DFT results

CdPd$_{3}$ (space group No. 194) was studied in DFT (PBEsol), where its energy of formation equals -0.24 eV/atom.

Within r²SCAN+rVV10, Pb3S2Cl2 (space group C2/m) is found to have a nearest neighbours (Pb–S) of 2.75 Å and a nearest neighbours (Pb–Cl) of 2.89 Å.

Within r²SCAN with HSE06 band edges, a substitutional La impurity at the Sr site in Sr$_{3}$B$_{6}$O$_{11}$F$_{2}$ (space group No. 4) (site 2a at 0.45 0.16 0.95, in the growth that favours it most) is found to have a formation energy with Fermi level in mid gap of -0.23 eV.

Within DFT (r2SCAN), Y$_{2}$C (space group No. 227) is found to have a plasma frequency of 2.15 eV, a rms Fermi velocity of 2.59 ×10⁵ m/s, a resistivity times mean free path of 29.0 ×10⁻¹⁶ Ω m² and a spin polarisation of current of 9 %.

Within DFT (r2SCAN), Bi$_{2}$EuS$_{4}$ (space group No. 62) is found to have an other spins edge below the valence band top of 1.58 eV and an other spins edge above the conduction band bottom of 0.00 eV.

4H SiC(10$\bar{1}$0) covered by V(100) was studied in r²SCAN+rVV10, where its shortest distance across equals 2.07 Å and its interface dipole equals -0.890 eV.

Sc2Hf2Rh3 (space group R-3m) was studied in DFT (r2SCAN), where its interband ε2 (3 eV) equals 9.7 and its interband ε2 (5 eV) equals 13.

Within DFT (r2SCAN), LaAg2Ga2 (space group I4/mmm) is found to have a width of hyperbolic range of 0.00 eV and a mean interband ε2 from 800 to 2500 nm of 25.

Within DFT (r2SCAN), SnHgK$_{2}$O$_{4}$ (space group No. 5) is found to have an energy above hull of 82 meV/atom, a cohesive energy of 3.49 eV/atom, a density of 5.42 g/cm³ and a formation energy with spin-orbit coupling of -1.392 eV/atom.

Within DFT-LDA, AgPdH3 (space group P63/mmc) (on the lattice of KPdH3) is found to have a lowest optical phonon at the zone centre (negative if imaginary) of -473.6 cm⁻¹.

Ga$_{3}$NbTi$_{2}$ (space group No. 65) was studied in DFT (r2SCAN), where its nearest neighbours (Ga–Ga) equals 2.76 Å, its nearest neighbours (Ti–Ga) equals 2.79 Å, its nearest neighbours (Nb–Ga) equals 2.81 Å and its nearest neighbours (Ti–Nb) equals 2.81 Å.

Within TASK, W$_{4}$VTiN$_{6}$ (space group No. 6) is found to have a density of states within about 0.4 eV of the Fermi level of 0.411 states/eV per atom.

A neutral N interstitial in CaLa4Te5 (space group I4/m) (30-atom cell, from the pure elements) was studied in hybrid DFT (HSE06) (remark: doubtful: it includes the strain energy of another functional's geometry), where its defect formation energy equals -1.58 eV.

Within DFT (r2SCAN), Zr$_{4}$Mg$_{5}$Sc$_{4}$ (space group No. 87) is found to have an electrons per atom (filled shells, Sc 3d) of 1.9, a band centre from the Fermi level (filled shells, Sc 3d) of -1.01 eV, an electrons per atom (filled shells, Zr 4d) of 3.3 and a band centre from the Fermi level (filled shells, Zr 4d) of -1.30 eV.

V at infinite dilution in VHf$_{24}$Ge$_{15}$ (space group No. 44) was studied in DFT (PBEsol) (remark: with the V on Hf), where its heat of solution of the dopant equals 0.25 eV, its heat of solution of the dopant at saturation equals 0.70 eV, its change of volume by one atom of the dopant equals -7.3 Å³ and its binding energy of the dopant with a vacancy equals 0.11 eV.

ZrTiN$_{2}$ (space group No. 12) was studied in DFT (r2SCAN), where its lattice constant a equals 13.70 Å, its lattice constant b equals 3.126 Å, its lattice constant c equals 6.250 Å, its density equals 6.393 g/cm³, its mean distance to the nearest neighbour equals 2.170 Å and its β of the conventional cell equals 103.3 °.

Pd$_{12}$SrP$_{6}$ (space group No. 166) was studied in DFT (r2SCAN), where its nearest neighbours (Pd–P) equals 2.38 Å and its nearest neighbours (Sr–P) equals 3.62 Å.

Within DFT (r2SCAN), Sc3NiGa3Ge2 (space group P-62m) (remark: metallic, and in good metals electrons carry most of the heat) is found to have an electronic thermal conductivity by Wiedemann Franz at 300 K of 17 W/(m K), a bulk over shear modulus of 1.80, a longitudinal sound speed of 5.39 km/s, a transverse sound speed of 3.04 km/s, a mean sound speed of 3.38 km/s, a Debye temperature of 394 K and a minimum lattice thermal conductivity of 0.97 W/(m K).

Fr2PaI6 (space group Fm-3m) was studied in r²SCAN+rVV10, where its energy of formation equals -1.50 eV/atom.

Within DFT (r2SCAN), Au$_{2}$CuMg (space group No. 225) is found to have a states at Fermi level with spin-orbit coupling of 0.28 per eV per atom.

Within r²SCAN+rVV10, monolayer W$_{0.75}$Mo$_{0.25}$Te$_{2}$ stacked on monolayer PtTe$_{2}$ is found to have a binding energy of 15.7 meV/Å², a spacing of 3.83 Å and an interface dipole of -0.112 eV.

Within r²SCAN+rVV10, GdK$_{3}$I$_{6}$ (space group No. 5) is found to have an energy above hull of 40 meV/atom, a cohesive energy of 3.21 eV/atom, a density of 3.71 g/cm³ and a formation energy with spin-orbit coupling of -1.617 eV/atom.

Measurements on In2Eu3P4 (Pnnm) find a band gap of 0.5 eV (approximate, from ln rho = Eg/2kT fit over 130-300 K, resistivity vs temperature). In$_{2}$Eu$_{3}$P$_{4}$ (space group No. 58) was studied in hybrid DFT (HSE06), where its theoretical least direct gap equals 0.26 eV.

Within r²SCAN+U, MgNiGe2O6 (space group C2/c) is found to have a field gradient Vzz (Mg) of -1.79 ×10²¹ V/m², a field gradient's asymmetry (Mg) of 0.14, a quadrupole coupling size (Mg) of 8.60 MHz, a highest NQR line (Mg) of 2.57 MHz, a field gradient Vzz (Ni) of -0.31 ×10²¹ V/m² and a field gradient's asymmetry (Ni) of 0.67.

Within r²SCAN+U, V$_{2}$P$_{3}$O$_{11}$ (space group No. 2) is found to have an elastic constant (C44) of 71.9 GPa, an elastic constant (C55) of 64.9 GPa, an elastic constant (C66) of 48.9 GPa, an elastic constant (C14) of -9.7 GPa, an elastic constant (C15) of 19.6 GPa and an elastic constant (C16) of -13.4 GPa.

ZnCuAg$_{2}$Ba$_{2}$F$_{14}$ (space group No. 15) was studied in hybrid DFT (HSE06), where its theoretical least direct gap equals 0.50 eV.

AgMgInTe3 (space group C2221) was studied in r²SCAN+rVV10, where its net moment equals 0.00 μB/atom.

Within DFT (r2SCAN), Nb2IrPd (space group P4/mmm) is found to have a field gradient's asymmetry (Nb) of 0.00, a highest NQR line (Nb) of 1.35 MHz, a field gradient Vzz (Pd) of -1.01 ×10²¹ V/m² and a field gradient's asymmetry (Pd) of 0.00.

Ti$_{8}$Sr$_{16}$O$_{31}$ (space group No. 2) was studied in r²SCAN+U, where its magnetisation equals 0.030 T.

The (101) surface of MoLa$_{2}$O$_{6}$ (space group No. 121) (outermost layer La, subsurface O, from the bulk band edges) was studied in DFT (r2SCAN), where its surface ionization energy equals 6.02 eV.

MgLi$_{2}$GeO$_{4}$ (space group No. 31) (at 600 K) was studied in DFT (r2SCAN), where its median speed (heat carriers along the best direction) equals 2.9 km/s and its median lifetime (heat carriers along the best direction) equals 5.4 ps.

CdZnCe (space group No. 189) was studied in DFT (r2SCAN) (remark: doubtful), where its net moment equals 0.36 μB/atom.